First-principles data

We ran PBEsol+U+SOC on Cd2MnS3 (P63mc) (remark: not the ground state) and found that its magnetic moment is 5.00 μB/formula unit.

We ran r2SCAN meta-GGA on ZnSrTe2 (No. 62) and found that its magnetic moment per formula unit is 0.00 μB.

We ran r2SCAN+D4 on GaSCl (No. 158) and found that its magnetic moment is 0.00 μB/formula unit.

We ran DFT-LDA on SrGdBi (I4/mmm) (remark: the magnetic order is undecided) and found that its magnetic moment is 7.57 μB/formula unit.

When Sc2Mg2O5 (No. 55) is calculated with r2SCAN meta-GGA, the total spin moment is 0.00 μB/formula unit.

We ran r2SCAN meta-GGA on SrI2 (strontium iodide) (No. 137) and found that its total magnetic moment per formula unit is 0.00 μB.

We ran r2SCAN meta-GGA on Au2NaCs (No. 123) and found that its magnetic moment is 0.00 μB/formula unit.

When PtMn3O8 (No. 166) is calculated with r2SCAN+U+rVV10 (remark: the magnetic order is undecided), the total spin moment per formula unit is 9.0 μB.

When CePO4 (cerium phosphate) (No. 14) is calculated with DFT (PBEsol), the total magnetic moment is 1.00 μB per formula unit.

We ran DFT-LDA on rutile-type nickel fluoride and found that its total spin moment is 0.00 μB/formula unit.

We ran r2SCAN meta-GGA on MnAc2N4 (No. 11) and found that its net moment is 1.00 μB/formula unit.

When A15 vanadium-gallium is calculated with DFT (PBEsol) (remark: other calculations of this phase find no net moment), the magnetic moment is 0.64 μB per formula unit.